First-principles data

crystal & symmetry & functional & result \\
\hline
Y3Sc4InN8 & Pm & PET-OMat-S (machine-learned potential) & unit cell volume (16 atoms) 207.2 Å³ \\
cubic O$_4$Ru & I-43m & r2SCAN & unit cell volume (Z = 2) 179.5 Å³ \\
RuBe3 & P63/mmc & PBE & unit cell volume (Z = 2) 74.80 Å³; volume per atom 9.350 Å³ \\
orthorhombic MoO$_6$W & Pmma & PBEsol & unit cell volume 223.1 Å³; number of formula units Z 2 \\
ScBiTi2O6 & P4/mmm & PET-OMat-S (machine-learned potential) & unit cell volume (10 atoms) 119.4 Å³ \\
rhombohedral AsGa$_2$N & R3m & PET-OMat-S (machine-learned potential) & unit cell volume (hexagonal axes, Z = 3) 208.1 Å³ \\
La3ScC & Pm-3m & PET-MAD-S 1.6 (machine-learned potential) & unit cell volume 146.8 Å³; number of formula units Z 1 \\
orthorhombic Bi$_2$O$_5$Si & Cmc2$_1$ & r2SCAN & unit cell volume (Z = 4) 446.9 Å³ \\
AlLu₂CaO & P4/mmm & SCAN+rVV10 & unit cell volume 97.93 Å³; number of formula units Z 1; volume per atom 19.59 Å³ \\
tetragonal Ba$_2$O$_6$PbSn & P4/mmm & MACE-MPA-0 (machine-learned potential) & unit cell volume 155.9 Å³; number of atoms in the cell 10 \\
tetragonal AsBaPSn$_2$ & P4mm & PBEsol & unit cell volume 167.0 Å³; number of atoms in the cell 5 \\
orthorhombic AsB$_2$Ga$_2$N$_3$ & Pmm2 & PBE+D3(BJ) & unit cell volume 92.19 Å³; number of formula units Z 1 \\
orthorhombic Na$_2$Se$_3$ & Cmc2$_1$ & PBEsol & unit cell volume 473.2 Å³; number of atoms in the cell 20 \\
orthorhombic AlMg$_{32}$Pt$_{16}$Sn$_{15}$ & Fmm2 & MS2 & unit cell volume 4959 Å³; number of formula units Z 4 \\
triclinic As$_3$S$_6$Sc & P1 & r2SCAN+rVV10 & unit cell volume (Z = 8) 1982 Å³ \\
monoclinic BHO$_2$ & Cc & r2SCAN & unit cell volume (16 atoms) 110.2 Å³ \\
tetragonal MgP$_2$Rh$_2$ & I4/mmm & r2SCAN & unit cell volume 147.8 Å³; number of formula units Z 2; volume per atom 14.78 Å³ \\
Fe6CoPtNi4 & Amm2 & r2SCAN & unit cell volume (24 atoms) 282.1 Å³; volume per atom 11.75 Å³ \\
Li2GaAlO4 & C2/m & r2SCAN & unit cell volume 134.5 Å³; number of formula units Z 2; volume per atom 8.405 Å³ \\
MoTe2 & P3m1 & r2SCAN+D4 & unit cell volume (12 atoms) 317.9 Å³ \\
InCuNiSn & Pmn21 & rev-vdW-DF2 & unit cell volume 139.7 Å³; number of formula units Z 2 \\
anatase-type O$_2$Zr & - & LDA & unit cell volume (Z = 4) 167.5 Å³ \\
La2TiGeO7 & Cmc21 & r2SCAN & unit cell volume 545.8 Å³; number of formula units Z 4 \\
tetragonal BNNiOSr$_2$ & P4/nmm & r2SCAN+rVV10 & unit cell volume 172.3 Å³; number of formula units Z 2 \\
trigonal CdSe$_2$TeZn$_2$ & P3m1 & PET-OMAD-S (machine-learned potential) & unit cell volume (Z = 1) 156.2 Å³ \\
orthorhombic GeNiPdSi & Pmn2$_1$ & r2SCAN & unit cell volume 112.8 Å³; number of formula units Z 2 \\
NbIrZn & P-62m & PET-OMat-S (machine-learned potential) & unit cell volume (Z = 3) 140.4 Å³ \\
Mg4AlNbO8 & F-43m & LDA & unit cell volume 572.7 Å³; number of atoms in the cell 56 \\
tetragonal CCoY & P4$_2$/mmc & r2SCAN & unit cell volume (Z = 2) 91.62 Å³ \\
trigonal MoO$_6$PbSn & P312 & r2SCAN & unit cell volume 128.5 Å³; number of atoms in the cell 9 \\
rhombohedral LiMn$_5$O$_8$ & R3m & PBE+U & unit cell volume (hexagonal axes, 42 atoms) 469.1 Å³ \\
monoclinic GeN$_4$SiZn$_2$ & P2$_1$ & PET-OMat-S (machine-learned potential) & unit cell volume 178.2 Å³; number of atoms in the cell 16 \\